DFT results

Task: estimate the r²SCAN+D3(BJ) result for CN6O [Pnma] (remark: doubtful).
Answer: direction-averaged hole mass m_h (harmonic mean) 3.020 m_0

Task: estimate the r2SCAN result for Dy2RhGa3 [Cm].
Answer: formation energy per atom -0.84 eV/atom

Task: estimate the r²SCAN+D3(BJ) result for triclinic C8H26Al2N4 [P-1] (remark: doubtful: the cell isn't fully relaxed).
Answer: CBM effective mass 1.12 m_0

Q: What does HSE06 give for C on As's site next to Si on Ga's site in CuAu-I ordered InGaAs2 [P-4m2] (an ordered alloy) (remark: C_As–Si_Ga(0) can rearrange into a lower defect; shallow levels aren't counted)?
A: The equilibrium charge state over the whole gap is 0 e.

Task: estimate the r²SCAN with HSE06 band edges result for Sm on Hf's site in Hf3SiO8 [I-42m] (site 2a at 0 0 0).
Answer: ZPL energy for electron capture by the 0 charge state 5.36 eV, lattice relaxation energy for electron capture by the 0 charge state 1.21 eV, mean energy of the phonons coupled to electron capture by a center of charge 0 54 meV, classical NMP barrier (e⁻ capture, initial charge state 0) 3.56 eV, peak photon energy emitted if electron capture by the 0 charge state is radiative 4.15 eV and 300 K emission peak width (FWHM) for capture of a CBM electron by the 0 charge state 0.68 eV

Q: What does r²SCAN+rVV10 shifted to the HSE06 gap give for KSbBr6 [P42/m]?
A: The calculated excess of the optical onset over the energy gap is 0.25 eV, the direct absorption onset at α = 10 μm⁻¹ is 2.44 eV, the direct optical absorption coefficient α at λ = 589 nm is 0.00 per μm and the η_max of an ideal 0.5 μm thick solar cell (direct transitions only) is 14.7 %.

Task: estimate the PET-OMAD-S (machine-learned potential) result for trigonal KIrTe2 [P-3m1].
Answer: bulk modulus K 49 GPa

Task: estimate the MACE-MPA-0 (machine-learned potential) result for rhombohedral Ba2SrIn3Ge3H3 [R3] (remark: without LO-TO splitting).
Answer: ω_max(Γ) 942 1/cm

Task: estimate the r²SCAN and r²SCAN+rVV10 result for triclinic NbSeO5 [P1] (remark: signs depend on the cell's orientation).
Answer: linear EO (Pockels) coefficient r21 3.79 pm/V, linear EO (Pockels) coefficient r63 3.25 pm/V, linear EO (Pockels) coefficient r61 3.16 pm/V, linear EO (Pockels) coefficient r42 3.01 pm/V, linear EO (Pockels) coefficient r41 2.67 pm/V and linear EO (Pockels) coefficient r62 2.51 pm/V

Task: estimate the r²SCAN+D3(BJ) result for trigonal Hf2TiS2Se4 [P3m1] (ε_biax = -4.5% in the (0001) plane, all other strains zero).
Answer: calculated band gap E_g 0.00 eV

Q: What does r²SCAN+rVV10 with dielectric-dependent hybrid r²SCAN band edges give for cubic InP(110)/chalcopyrite CuAlTe2(110), coincidence cell 3 (remark: this method missed its lab check)?
A: The barrier height for holes going from InP to CuAlTe2 is -0.41 eV and the barrier height for electrons going from CuAlTe2 to InP is -1.11 eV.

Task: estimate the r²SCAN+U result for triclinic Sr3Ga8Ti3O20 [P-1].
Answer: calculated derivative of the smallest direct gap with respect to ln V -0.78 eV, volume dependence of the magnetic moment, ∂ln m/∂ln V 0.08 and bulk modulus −V(∂P/∂V) 88.7 GPa

Task: estimate the r²SCAN with HSE06 band edges result for PtSi3 on amorphous ZrO2 (remark: a learned potential made the glass; doubtful).
Answer: Schottky barrier height for holes 4.03 eV

Q: What does r2SCAN give for rhombohedral Nd2Fe15Al2 [R-3m]?
A: The worst-axis ρ_0λ is 19.0 ×10⁻¹⁶ Ω m² and the spin polarisation of the current is 61 %.

Task: estimate the r2SCAN result for tetragonal Mg2Ru2Ga [P4/mbm].
Answer: Curie transition temperature 362 K, mean-field ordering temperature 675 K, Weiss temperature 675 K and magnon energy bandwidth 787 meV

Task: estimate the HSE06 result for the (001) face of tetragonal NbP2S8 [P-4n2] (top layer 2 S, then P, from the bulk band edges).
Answer: conduction band minimum below the vacuum level 3.57 eV

Task: estimate the r2SCAN result for tetragonal KSrV2O5F [P4/mmm].
Answer: mean atomic volume 11.5 Å³ per atom

Q: What does r²SCAN + spin-orbit coupling give for monoclinic scandium(III) sulfide [C2/c]?
A: The undoped Seebeck coefficient at 900 K is -322 μV/K.

Q: What does HSE06 give for Cd2Si2BiAs3 [C2]?
A: The calculated smallest direct gap is 0.65 eV, the crystal density is 5.70 g cm⁻³ and the formation energy with respect to competing phases is 79 meV atom⁻¹.

Task: estimate the r2SCAN result for Mg4Ni3Sn8 [P-4m2].
Answer: ε_2 at 0.5 eV excluding the intraband (Drude) term 122, ε_2 at 0.75 eV excluding the intraband (Drude) term 60, ε_2 at 1 eV excluding the intraband (Drude) term 49, ε_2 at 1.25 eV excluding the intraband (Drude) term 38, ε_2 at 1.5 eV excluding the intraband (Drude) term 30 and ε_2 at 2 eV excluding the intraband (Drude) term 23

Task: estimate the r²SCAN+rVV10 result for K2TiSb2Se6 [C2/m].
Answer: electron DOS effective mass 8.6 m_0, N_C (300 K) 6.3e+20 per cm³, energy difference between the first and second conduction bands 0.02 eV, effective mass of holes 0.23 m_0, density of states effective mass of holes 0.88 m_0 and N_V (300 K) 2.1e+19 per cm³

Q: What does r2SCAN give for Zn3FeCr8S16 [R3m]?
A: The rms atomic displacement of zinc per Cartesian direction at 0 K is 0.045 Å, the rms atomic displacement of iron per Cartesian direction at 0 K is 0.045 Å, the rms atomic displacement of chromium per Cartesian direction at 0 K is 0.041 Å and the rms atomic displacement of sulfur per Cartesian direction at 0 K is 0.047 Å.

Q: What does r²SCAN+U give for GaCrO3 [C2/c]?
A: The mean on-site interatomic force constant (IFC) for Ga is 361 N/m, the mean on-site interatomic force constant (IFC) for Cr is 373 N/m and the mean on-site interatomic force constant (IFC) for O is 265 N/m.

Task: estimate the r2SCAN result for rhombohedral K4Zn7Sn6Sb10 [R3c] (temperature: 300).
Answer: max. principal κ_L (300 K, BTE, r2SCAN) 0.47 W/mK, direction-averaged phonon thermal conductivity of the isotopically pure crystal at 300 K from the Boltzmann transport equation with r2SCAN 0.47 W/mK, τ_4ph⁻¹/τ_tot⁻¹ for heat-carrying modes (r2SCAN-BTE, T = 300 K) 21.0 %, thermal-conductivity-weighted median phonon mean free path at 300 K from r2SCAN BTE calculations 26.8 nm, r2SCAN phonon thermal conductivity in the a direction at 300 K from Boltzmann transport theory 0.47 W/mK and κ_lat,b (300 K, BTE, r2SCAN) 0.47 W/mK